First-principles data

| compound | space group | theory | result |
|---|---|---|---|
| monoclinic ordered Sr0.2Ca0.8O | C2/m, #12 | r²SCANh | unit-cell volume 288.0 Å³; number of atoms in the cell 20; volume per atom 14.40 Å³ |
| ScRhPdCd | F-43m | PBEsol | unit cell volume 261.7 Å³; number of atoms in the cell 16; volume per atom 16.35 Å³ |
| orthorhombic La2IrPdSi4 | Amm2, #38 | r²SCAN | conventional cell volume 313.3 Å³; number of atoms in the cell 16; volume per atom 19.58 Å³ |
| Mg5Cd | P-62m | r²SCAN | volume of the conventional unit cell 130.0 Å³; number of atoms in the cell 6 |